Simulation summary

r2SCAN and r2SCAN+rVV10 run on Zn3CdSe4 (space group Amm2, orthorhombic) finished: largest Pockels coefficient = 3.19 pm/V, largest n3r = 52.5 pm/V, largest n3r over the permittivity along the field = 5.48 pm/V